Computed values

[HSEsol] Y₄Ga₂Sn₃Ge (Cm): volume of the conventional unit cell = 475.4 Å³, number of atoms in the cell = 20
[r²SCAN] Ba₃Ga₂ (C2/c): volume of the conventional unit cell = 738.6 Å³, number of atoms in the cell = 20, volume per atom = 36.93 Å³
[GGA-PBE] Hf₂TiVSi₄ (Pmm2): volume of the conventional unit cell = 127.7 Å³, number of atoms in the cell = 8
[PET-MAD-S 1.6 (machine-learned potential)] L12 PdCu₃ (Pm3̄m): volume of the conventional unit cell = 49.45 Å³, number of formula units Z = 1, volume per atom = 12.36 Å³
[r²SCAN+D3(BJ)] TaMo₃S₈ (P6̄m2): volume of the conventional unit cell = 219.2 Å³, number of atoms in the cell = 12
[PET-OMat-S (machine-learned potential)] Ti2Ru7 (Fmmm): volume of the conventional unit cell (36 atoms) = 531.6 Å³
[r²SCAN] Sr₄GeSI₂ (P2/m): volume of the conventional unit cell (8 atoms) = 285.1 Å³, volume per atom = 35.63 Å³
[GAM] Sn₃GeTe₄ (Pmmm): volume of the conventional unit cell = 278.2 Å³, number of formula units Z = 1, volume per atom = 34.77 Å³
[rev-vdW-DF2] PdPtTe₃ (R3̄m): volume of the conventional unit cell (hexagonal axes) = 721.2 Å³, number of atoms in the cell = 30, volume per atom = 24.04 Å³
[mBEEF] CuHg₂BSe₄ (I4̄): volume of the conventional unit cell (16 atoms) = 359.4 Å³, volume per atom = 22.46 Å³
[HSE] Ti₂IrSi₂ (P4/mbm): volume of the conventional unit cell = 144.2 Å³, number of atoms in the cell = 10
[r²SCAN] WO3 (P-421m): volume of the conventional unit cell (16 atoms) = 224.3 Å³
[GGA-PBEsol] BaCd₄GeSi₂ (P4/mmm): volume of the conventional unit cell (8 atoms) = 182.9 Å³
[rMS-RPBEl] Ir2SnGeTe8 (P-1): volume of the conventional unit cell (12 atoms) = 322.9 Å³, volume per atom = 26.91 Å³
[rev-vdW-DF2] KAsO2 (R-3m): volume of the conventional unit cell (hexagonal axes, 12 atoms) = 172.7 Å³
[LDA] CO₂ (P4₂/mnm): volume of the conventional unit cell (Z = 2) = 74.06 Å³